monoclinic Zn₄Ag₂Au₄SrBa in C2/m, No. 12, at p = 6 GPa by r2SCAN → lowest optical-branch frequency at the BZ center (negative for an imaginary mode) 36.21 cm⁻¹
rhombohedral ordered Ge₃.₅Si₂.₅C in R3m, No. 160 by SevenNet-l3i5 (machine-learned potential) → lowest optical-branch frequency at the BZ center (negative for an imaginary mode) 36.86 cm⁻¹
orthorhombic HgAg₂GeSe₂Te₂ in Fmm2, No. 42 by PET-OMAD-S (machine-learned potential) → lowest optical-branch frequency at the BZ center (negative for an imaginary mode) 15.90 cm⁻¹
Co2ZnSn in Fm-3m, +2.4% biaxial strain in the (110) plane, other dimensions held by PET-OMat-S (machine-learned potential) → lowest optical-branch frequency at the BZ center (negative for an imaginary mode) 140.6 cm⁻¹
orthorhombic zinc metaborate in Cccm, No. 66 by SevenNet-l3i5 (machine-learned potential) → lowest optical-branch frequency at the BZ center (negative for an imaginary mode) -105.6 cm⁻¹
monoclinic Al₂Ga₂As₃Sb in C2, No. 5, -3% (001) biaxial strain, out-of-plane dimension fixed by PBEsol → lowest optical-branch frequency at the BZ center (negative for an imaginary mode) 61.33 cm⁻¹
trigonal ordered Sn₀.₆Ge₀.₄S₂ in P3̄m1, No. 164, -1.6% (0001) biaxial strain by r²SCAN+rVV10 → lowest optical-branch frequency at the BZ center (negative for an imaginary mode) 15.27 cm⁻¹
Ca2ScS3 in P-3m1 by r2SCAN → lowest optical-branch frequency at the BZ center (negative for an imaginary mode) 137.2 cm⁻¹
Li3Tl in Fm-3m, at 4.5 GPa by PET-OMAD-S (machine-learned potential) → lowest optical-branch frequency at the BZ center (negative for an imaginary mode) 228.4 cm⁻¹
MgMnCo2 in P4/mmm, -2.25% biaxial strain in the (001) plane by HSE06 (remark: doubtful: it relaxed to a cell whose proportions differ from the given one's by over 8%) → lowest optical-branch frequency at the BZ center (negative for an imaginary mode) 115.2 cm⁻¹
trigonal Ta₄Ba₅O₁₅ in P3̄m1, No. 164, +2% (0001) biaxial strain by r2SCAN → lowest optical-branch frequency at the BZ center (negative for an imaginary mode) 55.18 cm⁻¹, average ε∞ 4.364, n_avg (long-wavelength limit, mean over directions) 2.089, signed birefringence (nε − nω) -0.128
PbGeSi3 in R3m, on the lattice of SnGeSi3 by PET-OMat-S (machine-learned potential) → lowest optical-branch frequency at the BZ center (negative for an imaginary mode) 23.08 cm⁻¹
cubic RhRb₃H₆ in Fm3̄m, No. 225, ε_[110] = -1.6%, uniaxial by r2SCAN → lowest optical-branch frequency at the BZ center (negative for an imaginary mode) 76.90 cm⁻¹, average ε∞ 3.224, n_avg (long-wavelength limit, mean over directions) 1.795
trigonal GaSnAgF₆ in P312, No. 149 by PBEsol → lowest optical-branch frequency at the BZ center (negative for an imaginary mode) -33.09 cm⁻¹, average ε∞ 3.158, n_avg (long-wavelength limit, mean over directions) 1.777, signed birefringence (nε − nω) -0.019
hexagonal titanium monoxide in P6̄m2, No. 187 by PBEsol → lowest optical-branch frequency at the BZ center (negative for an imaginary mode) 464.5 cm⁻¹
tetragonal MnCuRbTe₂ in I4̄m2, No. 119 by MACE-MPA-0 (machine-learned potential) → lowest optical-branch frequency at the BZ center (negative for an imaginary mode) 50.21 cm⁻¹
orthorhombic IrCoGe₂ in Pmn2₁, No. 31, ε_[010] = -2%, uniaxial by PET-MAD-S 1.6 (machine-learned potential) → lowest optical-branch frequency at the BZ center (negative for an imaginary mode) 87.62 cm⁻¹
Al in R-3m by PET-OMat-S (machine-learned potential) → lowest optical-branch frequency at the BZ center (negative for an imaginary mode) -50.37 cm⁻¹
MgCdGe2As4 in I-4 by PET-OMat-S (machine-learned potential) → lowest optical-branch frequency at the BZ center (negative for an imaginary mode) 50.98 cm⁻¹, average lattice thermal conductivity at 300 K 6.493 W/mK, phonon thermal conductivity κph in the plane normal to c at 300 K 6.804 W/mK, lattice thermal conductivity in the c direction at 300 K 5.869 W/mK, Tr(κL)/3 at 300 K with zero isotopic mass variance 6.603 W/mK
orthorhombic Pt₃Mo in Pmmn, No. 59 by r2SCAN → lowest optical-branch frequency at the BZ center (negative for an imaginary mode) 86.33 cm⁻¹
hexagonal W₃Hf₃Ge₂Si in P6̄2m, No. 189, same cell size and shape as Ti₃W₃Ge₂Si by HSE06 → lowest optical-branch frequency at the BZ center (negative for an imaginary mode) 98.89 cm⁻¹
tetragonal AuNi₂Pt₃ in P4/mmm, No. 123, at p = 10 GPa by PBEsol → lowest optical-branch frequency at the BZ center (negative for an imaginary mode) 66.83 cm⁻¹
orthorhombic AlIn₂Sb₃ in C222₁, No. 20 by r2SCAN → lowest optical-branch frequency at the BZ center (negative for an imaginary mode) 42.27 cm⁻¹, average lattice thermal conductivity at 300 K 11.45 W/mK, Tr(κL)/3 at 300 K with zero isotopic mass variance 11.50 W/mK
NbAgCo3Ni in R3m, +1.5% biaxial strain in the (0001) plane, other dimensions held by PBEsol → lowest optical-branch frequency at the BZ center (negative for an imaginary mode) 124.1 cm⁻¹
rhombohedral In₂Al₃As₃Bi₂ in R3m, No. 160, same cell size and shape as In₂Al₃As₃Sb₂ by PBEsol → lowest optical-branch frequency at the BZ center (negative for an imaginary mode) 12.55 cm⁻¹
orthorhombic Ag₂CsBr₃ in Cmcm, No. 63 by SevenNet-0 (machine-learned potential) → lowest optical-branch frequency at the BZ center (negative for an imaginary mode) 17.54 cm⁻¹
orthorhombic cadmium diphosphide in Pna2₁, No. 33 by HSE06 → lowest optical-branch frequency at the BZ center (negative for an imaginary mode) 59.74 cm⁻¹
monoclinic indium disilicate in C2/m, No. 12, ε_[001] = +1%, uniaxial by PBEsol → lowest optical-branch frequency at the BZ center (negative for an imaginary mode) 106.9 cm⁻¹, average ε∞ 3.470, n_avg (long-wavelength limit, mean over directions) 1.863
rhombohedral MoNb₃S₈ in R3m, No. 160, +3% (0001) biaxial strain, out-of-plane dimension fixed by rVV10 → lowest optical-branch frequency at the BZ center (negative for an imaginary mode) 85.56 cm⁻¹
monoclinic ordered Ge₀.₁₂₅Si₀.₈₇₅ in Cm, No. 8, -0.8% (001) biaxial strain by r2SCAN → lowest optical-branch frequency at the BZ center (negative for an imaginary mode) 99.50 cm⁻¹
tetragonal HgAg₂GeS₄ in I4̄2m, No. 121 by PET-OMAD-S (machine-learned potential) → lowest optical-branch frequency at the BZ center (negative for an imaginary mode) 31.91 cm⁻¹, average lattice thermal conductivity at 300 K 0.766 W/mK, phonon thermal conductivity κph in the plane normal to c at 300 K 0.800 W/mK, lattice thermal conductivity in the c direction at 300 K 0.699 W/mK, Tr(κL)/3 at 300 K with zero isotopic mass variance 0.769 W/mK
orthorhombic VMgO₃ in Cmcm, No. 63, +1.6% (100) biaxial strain by HISS → lowest optical-branch frequency at the BZ center (negative for an imaginary mode) 114.8 cm⁻¹